Computed values

PbPt4Ti4Si3 (I-42m)
functional: SCAN
remark: doubtful: it includes the strain energy of another functional's geometry
E_form: -1.09 eV/atom

Al3IrLa2 (P6_3/mmc)
functional: r²SCAN
number of electrons in occupied 5d states per La atom: 2.3
occupied La 5d band center relative to the Fermi level: -2.50 eV
number of electrons in occupied 4f states per La atom: 0.2
occupied La 4f band center relative to the Fermi level: -1.70 eV
number of electrons in occupied 5d states per Ir atom: 8.0
occupied Ir 5d band center relative to the Fermi level: -2.94 eV

NiCo2Ge2 (R3m)
functional: SevenNet-l3i5 (machine-learned potential)
wavenumber of the lowest-lying optical phonon at the Brillouin zone centre (negative if imaginary): 132.6 1/cm

InAu2Sb (Pmmn)
functional: r²SCAN
density of states within about 0.2 eV of the Fermi energy: 0.308 states/eV per atom

Sr2NiIr3Sn4 (P-4m2)
functional: r²SCAN
absorption cross section per unit volume of a small sphere in water from 400 to 700 nm: 27 μm²/μm³
absorption cross section per unit volume of a small sphere in water from 700 to 1350 nm: 5.8 μm²/μm³

Cu2CaSiTe4 (I-42m)
functional: r²SCANh
calculated bandgap: 1.73 eV

SnGa3La4 (Pmm2), neutral V_Sn, supercell size: 32 atoms, reference: pure elements
functional: r²SCAN
energy of formation: 3.08 eV

I4/mcm CuAl2(110) on I4/mcm Fe2B(211)
functional: r²SCAN+rVV10
interfacial work of separation: 3.08 J m-2
minimum distance across the interface d_min: 2.24 Å
work function difference (film minus the substrate): -0.24 eV

K2Se3(110)/RbDyS2(10-14) heterostructure
functional: r²SCAN+rVV10 with HSE06 band edges
remark: 4f levels left out
band offset VBM(film) − VBM(substrate): 0.44 eV
band offset CBM(film) − CBM(substrate): -1.22 eV

Ta3YO9 (P1)
functional: r²SCAN
second-order elastic constant C24: 7.0 GPa
second-order elastic constant C25: 4.0 GPa
second-order elastic constant C26: 15.5 GPa
second-order elastic constant C34: 14.7 GPa
second-order elastic constant C35: 9.9 GPa
second-order elastic constant C36: -14.1 GPa

Ba2SiTe4 (P2_1/m)
functional: r²SCAN
mass density: 5.05 g cm⁻³
energy above the convex hull of competing phases: -4 meV atom⁻¹
cohesive energy E_c: 3.83 eV/atom
measured: density = 5.22 g/cm³ (monoclinic)

Ag2GeSiS4 (Fmm2)
functional: GGA-PBEsol
wavenumber of the lowest-lying optical phonon at the Brillouin zone centre (negative if imaginary): 36.82 1/cm

VMg2CaO4 (Cmmm)
functional: GGA-PBEsol
remark: not the ground state
E_form: -2.46 eV/atom

GeS, In_Ge in a sheet, 1 of 16 replaced
functional: GGA-PBEsol
remark: doubtful
ionization energy: 5.88 eV

Mg2SiO4(010)/BAs(110) interface
functional: r²SCAN+rVV10
interfacial work of separation: 1.36 J m-2
minimum distance across the interface d_min: 1.45 Å
interface dipole potential step ΔV: -1.64 eV

SnPd8Pt2(0 0 1) (C2/m), t_film = 11.9 Å
functional: HSE
calculated bandgap: 0.00 eV

HfCs2Br5I (I4mm)
functional: rev-vdW-DF2
onset energy of strong light absorption (abs. coeff. 10/μm): 2.969 eV
spectral reflectance at 589 nm: 14.64 %
index of refraction at 589 nm: 2.240
Im(ñ) at 589 nm: 0.000
index of refraction at 193 nm: 2.353
Im(ñ) at 193 nm: 0.885

MoRh2O6 (P4_2/mnm), p-type transport
functional: HSE06+SOC
maximum PF/τ at 300 K: 24 ×10¹⁰ W/(m K² s)
maximum PF/τ at 600 K: 40 ×10¹⁰ W/(m K² s)
maximum PF/τ at 900 K: 44 ×10¹⁰ W/(m K² s)

amorphous Sb43Si20Te37
functional: r²SCAN with HSE06's shift
remark: a learned potential made the glass; this method failed a lab check: Tauc gap, between like materials
calculated Tauc bandgap E_g: 0.646 eV

Pd2RuNb (Pmma)
functional: r²SCAN
unscreened intraband plasma energy: 4.33 eV
minimum unscreened plasma energy over polarizations: 3.28 eV
lowest plasmon energy: 9.76 eV
solar absorptivity of the opaque material: 34 %
VLT (10 nm film): 10 %
bandwidth of hyperbolic dispersion: 0.00 eV

NdMo2SbO9 (C2/c)
functional: r²SCAN
E_form: -2.38 eV/atom

Ga3Sc2Ca (P4/mmm)
functional: r²SCAN
Ca-site V_zz: -1.05 ×10²¹ V/m²
EFG asymmetry parameter η at the Ca site: 0.00
modulus of the calcium nuclear quadrupole coupling e²Qq/h: 1.03 MHz
max. NQR freq. (Ca): 0.221 MHz
Sc-site V_zz: 1.22 ×10²¹ V/m²
EFG asymmetry parameter η at the Sc site: 0.00

HfSiO4 (I41/amd), N on O's site next to interstitial H
functional: PBE0
binding energy E_b (energy released on pairing) for (N_O-H_i)[2+] from N_O[+] + H_i[+]: 0.45 eV
binding energy E_b (energy released on pairing) for (N_O-H_i)[0] from N_O[-] + H_i[+]: 2.11 eV

Ga4Pt2Y3 (C2/m)
functional: r²SCAN
incompressibility: 99 GPa

Pt3MnLa2Si4 (P-4m2)
functional: r²SCAN
Pt–Si nearest-neighbor distance: 2.44 Å
Mn–Si nearest-neighbor distance: 2.54 Å
La–Si nearest-neighbor distance: 3.23 Å

Re3VSc2 (R-3m)
functional: r²SCAN
G-modulus: 79 GPa
Young's modulus: 209 GPa

Al9Pt3Ca2 (C2/c)
functional: r²SCAN
ρλ along the worst axis: 78.7 ×10⁻¹⁶ Ω m²

InAuZn2O4 (R3m)
functional: r²SCAN
net magnetic moment μ: 0.00 Bohr magnetons per atom

FeMg7Si4O16 (P-1)
functional: HSE
calculated bandgap: 4.05 eV

InMn3Sb5 (P6/mmm)
functional: r²SCAN
net magnetic moment μ: 0.00 Bohr magnetons per atom

HfZrTi2S4Se4 (C2/m), at 4 GPa
functional: HISS
calculated bandgap: 0.48 eV

Ge36S64 glass
functional: r²SCAN+rVV10
remark: a learned potential made the glass; this method failed its lab check; its conductivities tend to be low
thermal conductivity (Allen-Feldman, 100 K): 0.184 W/m·K
thermal conductivity (Allen-Feldman, 150 K): 0.210 W/m·K
thermal conductivity (Allen-Feldman, 200 K): 0.224 W/m·K
thermal conductivity (Allen-Feldman, 250 K): 0.233 W/m·K
thermal conductivity (Allen-Feldman, 400 K): 0.244 W/m·K
thermal conductivity (Allen-Feldman, 500 K): 0.247 W/m·K